Computed values

At the r²SCAN+U level, Li2FeCl4 (Imma) shows an electron m* (∥ b) of 6.4 m₀.
According to r²SCAN+rVV10, RbLiHfSe3 (P21/m) has an electron m* (∥ b) of 0.28 m₀, an electron effective mass m$_e$* along the a direction of 2.0 m₀ and a conduction-band effective mass normal to the (001) plane of 46 m₀.